According to DFT (r2SCAN), BiTiSbO$_{6}$ (P312, trigonal) has a highest piezoelectric coupling k² for thickness-shear vibration of 0.7 %, a maximum effective transverse piezoelectric coefficient e$_{31}$,f of 1.05 C/m2 and a highest thin-film figure of merit for energy harvesting (e31,f²/ε) of 3.1 GPa.